We ran r²SCAN on Fe4CoGa (P4/mmm, #123) and found that its density ρ is 8.17 g/cm3.

When HfFe5S6 (P-31m, #162) is calculated with r²SCAN (remark: not the ground state), the density ρ is 6.380 g/cm3, the nearest-neighbor distance averaged over all atoms is 2.362 Å, the unit-cell parameter a is 5.943 Å, the lattice constant c is 5.532 Å, the mean interatomic distance between hafnium and its 6 nearest neighbouring atoms is 2.550 Å and the mean interatomic distance between iron and its 6 nearest neighbouring atoms is 2.395 Å.

We ran r²SCAN on Bi2P3N7 (P-421m, #113) and found that its density ρ is 6.92 g/cm3, its energy above the convex hull of competing phases is 47 meV atom⁻¹ and its cohesive energy (E_coh) is 4.26 eV per atom.

When ZrWSe4 (P2/m, #10) is calculated with r2SCAN+rVV10, the density ρ is 7.245 g/cm3, the nearest-neighbor distance averaged over all atoms is 2.586 Å, the unit-cell parameter a is 6.143 Å, the unit-cell edge length b is 3.541 Å, the lattice constant c is 6.226 Å and the ∠(a, c) of the conventional cell is 90.10 deg.

When Cu3InS4 (I-42m, #121) is calculated with r²SCAN, the density ρ is 4.71 g/cm3, the energy above the convex hull of competing phases is 3 meV atom⁻¹, the cohesive energy (E_coh) is 3.71 eV per atom and the N(E_F) is 0.73 per eV per atom.

We ran r2SCAN+rVV10 on Ba8PdN2 (C2/m, #12) and found that its density ρ is 3.69 g/cm3.

We ran r²SCAN on MgGeTeO6 (P-31c, #163) and found that its density ρ is 5.47 g/cm3, its energy above the convex hull of competing phases is -3 meV atom⁻¹ and its cohesive energy (E_coh) is 4.56 eV per atom.

We ran r2SCAN+rVV10 on amorphous Ta87Sc13 oxide (remark: a learned potential made the glass) and found that its density ρ is 7.138 g/cm3, its Young modulus is 95.1 GPa, its average cation coordination number is 5.72, its average distance between bonded atoms is 1.985 Å and its ΔE_form is -3.10 eV per atom.